Calculated properties

With hybrid DFT (HSE06), we obtain for La2AsO2 in C2/m a magnetic moment of 0.00 μB/formula unit.
With DFT (r2SCAN), we obtain for CdNpMoO6 in P4_2nm a magnetic moment of 0.00 μB/formula unit.
Calculations on Rb2MnHgCl6 in Fm-3m with DFT-LDA (remark: not the ground state) yield a magnetic moment of 5.0 μB/formula unit.
With DFT (r2SCAN), we obtain for Y2FeCo in Amm2 a magnetic moment of 0.00 μB/formula unit.
Calculations on CaTi2Al14Si6 in Fd-3m with DFT (PBEsol) yield a magnetic moment of 0.00 μB/formula unit.
With hybrid DFT (HSE06), we obtain for ZnMnO2 in I-42d a magnetic moment of 0.00 μB/formula unit.
Calculations on alpha-CsReO4 in I41/amd with r2SCAN+rVV10 yield a magnetic moment of 0.00 μB/formula unit.
Calculations on Ge2Te5 in R-3m with optB86b-vdW yield a magnetic moment of 0.00 μB/formula unit.
With DFT (r2SCAN), we obtain for Li4HfTiN4 in P2/m a magnetic moment of 0.00 μB/formula unit.
With DFT (r2SCAN), we obtain for FrRb2As in Fm-3m a magnetic moment of 0.00 μB/formula unit.
With DFT (r2SCAN), we obtain for antimony telluroiodide in P3m1 a magnetic moment of 0.00 μB/formula unit.
With DFT (r2SCAN), we obtain for sodium monouranate in Cmmm a magnetic moment of 0.00 μB/formula unit.
Calculations on La32GeN31 in Pm-3m with DFT (r2SCAN) yield a magnetic moment of 0.00 μB/formula unit.
With DFT (r2SCAN), we obtain for RbNb4O10 in P-1 (remark: the magnetic order is undecided) a magnetic moment of 0.94 μB/formula unit.
Calculations on YNb2O6 in C2/m with DFT (r2SCAN) yield a magnetic moment of 0.00 μB/formula unit.
With r2SCAN+rVV10, we obtain for Li2BaGeSe4 in I-42m a magnetic moment of 0.00 μB/formula unit.
With DFT (PBEsol), we obtain for Zr2Fe3Ge in P6_3/mmc (remark: the magnetic order is undecided) a magnetic moment of 3.94 μB/formula unit.
Calculations on Sr2CdO3 in P-3m1 with r2SCAN+rVV10 yield a magnetic moment of 0.00 μB/formula unit.
Calculations on Mn6FeCuGe in Pmn2_1 with DFT (r2SCAN) yield a magnetic moment of 0.00 μB/formula unit.
With DFT (r2SCAN), we obtain for Cu2In2SeS3 in C2 a magnetic moment of 0.00 μB/formula unit.
Calculations on DyRu2Si2 in I4/mmm with DFT (r2SCAN) (remark: 4f moments left out) yield a magnetic moment of 0.00 μB/formula unit.
Calculations on cubic Laves phase LuCo2 with DFT (r2SCAN) yield a magnetic moment of 2.18 μB/formula unit.
Calculations on Nb7Co in Im-3m with hybrid DFT (HSE06) yield a magnetic moment of 0.27 μB/formula unit.
With DFT (r2SCAN), we obtain for K2NiP in Cmcm a magnetic moment of 1.0 μB/formula unit.
With r2SCANh, we obtain for Ni10Co5O16 in R-3m (remark: the magnetic order is undecided) a magnetic moment of 5.00 μB/formula unit.
With r2SCAN+U+rVV10, we obtain for KTl2MnCl6 in P-1 a magnetic moment of 4.0 μB/formula unit.
Calculations on La8GaBi5 in I-4 with r2SCAN+rVV10 yield a magnetic moment of 3.59 μB/formula unit.
Calculations on Li4AlH3O2 in R-3m with r2SCAN+D4 yield a magnetic moment of 0.00 μB/formula unit.
Calculations on AgNiPS4 in Pnma with r2SCAN+rVV10 yield a magnetic moment of 0.00 μB/formula unit.
Calculations on MnTaNb2S6 in Cmc2_1 with r2SCAN+rVV10 yield a magnetic moment of 0.00 μB/formula unit.
With DFT (r2SCAN), we obtain for Cs4Ta3VN8 in P-4 a magnetic moment of 0.00 μB/formula unit.
With r2SCAN+U, we obtain for Mn2TiF8 in C2/m a magnetic moment of 0.00 μB/formula unit.